Calculated properties

Pd3AsP3Se2 (Pbcn) by r2SCAN meta-GGA -> net moment 0.00 μB/formula unit